BaGdO2 in R-3m / r2SCAN / total magnetic moment per atom 0.0 μB/atom
B8 V3 W3 in Pmm2, No. 25 / r2SCAN / total magnetic moment per atom 0.0 μB/atom
Cl12 Cu1 Mg5 in C2/m, No. 12 / r²SCAN+rVV10 / total magnetic moment per atom 0.1 μB/atom
Cr1 Mn1 O8 Sb2 in Cmmm, No. 65, +0.75% shear strain between [010] and [100] / r2SCAN / total magnetic moment per atom 0.6 μB/atom
Se4 Si1 Te4 V4 in F-43m, No. 216 / r2SCAN / total magnetic moment per atom 0.6 μB/atom
Ti5WO13 in P2/m / r2SCAN / total magnetic moment per atom 0.0 μB/atom
Ce1 N4 Y3 in Cmmm, No. 65 / r2SCAN / total magnetic moment per atom 0.0 μB/atom
F7 La1 Rb3 in Cm, No. 8 / r2SCAN / total magnetic moment per atom 0.1 μB/atom